Calculated properties

Calculations on Sc$_3$InN$_4$ (C2/c, monoclinic) with GGA-PBEsol yield a volume of the unit cell of 369.4 Å³ and a number of formula units Z of 4.
With HSE12s, we obtain for GaAlP2 (R3m) a volume of the unit cell (hexagonal axes) of 489.7 Å³ and a number of atoms in the cell of 24.
Calculations on CaHfN$_2$ (R$\bar{3}$m, rhombohedral) with DFT-LDA yield a volume of the unit cell (hexagonal axes) of 183.5 Å³ and a number of formula units Z of 3.
Calculations on BaCuGaP$_2$ (P2$_1$/c, monoclinic) with HSE06 hybrid DFT yield a volume of the unit cell (Z = 8) of 824.8 Å³ and a volume per atom of 20.62 Å³.
With GGA-PBEsol, we obtain for Co$_5$Si (P4/mmm, tetragonal) a volume of the unit cell (6 atoms) of 62.39 Å³.
With PBE+U, we obtain for Sr2FeAl3O8 (P21) a volume of the unit cell of 408.2 Å³ and a number of atoms in the cell of 28.
Calculations on TlPtF3 (Pm-3m) with HSE06 hybrid DFT yield a volume of the unit cell (Z = 1) of 82.59 Å³.
Calculations on Ca$_2$TiSnO$_6$ (Amm2, orthorhombic) with LDA+U yield a volume of the unit cell of 244.7 Å³, a number of formula units Z of 2 and a volume per atom of 12.24 Å³.
With rSCAN, we obtain for MgP$_2$O$_6$ (P$\bar{3}$1m, trigonal) a volume of the unit cell of 76.92 Å³ and a number of formula units Z of 1.
With r2SCAN+rVV10, we obtain for CsNpS3 (Pm-3m) a volume of the unit cell (Z = 1) of 141.4 Å³.
With r2SCAN meta-GGA, we obtain for CaSc$_2$F$_8$ (C2/m, monoclinic) a volume of the unit cell of 242.0 Å³ and a number of formula units Z of 2.
With SOGGA11, we obtain for Ba2Al3GaO8 (P3) a volume of the unit cell (14 atoms) of 224.6 Å³.
Calculations on ZnTiGa$_2$ (P4/mmm, tetragonal) with WC yield a volume of the unit cell (4 atoms) of 58.75 Å³.
With r2SCAN meta-GGA, we obtain for TiIr$_5$ (Cmmm, orthorhombic) a volume of the unit cell of 171.3 Å³ and a number of atoms in the cell of 12.
With PBE+D3(BJ), we obtain for NbMoSe$_4$ (P$\bar{6}$m2, hexagonal) a volume of the unit cell of 122.3 Å³, a number of formula units Z of 1 and a volume per atom of 20.39 Å³.
With GGA-PBEsol, we obtain for Ta$_4$NbMo$_2$ (Cmmm, orthorhombic) a volume of the unit cell (14 atoms) of 243.6 Å³ and a volume per atom of 17.40 Å³.